First-principles data

| Crystal | Space group | Method | DMFT gap in the paramagnetic phase [eV] | Correlation-induced mass enhancement calculated with DMFT | DMFT-calculated electronic heat capacity coefficient per f.u. [mJ/(mol K²)] | Largest equal-time local moment along one axis in DMFT [Bohr magnetons] | Maximum persistent local moment μ_loc (one Cartesian component, paramagnetic DMFT) [Bohr magnetons] |
|---|---|---|---|---|---|---|---|
| TiW3 | Immm | r2SCAN+DMFT at 600 K with a fixed double counting, paramagnetic | 0.0 | 1.05 | 7.1 | 1.56 | 0.10 |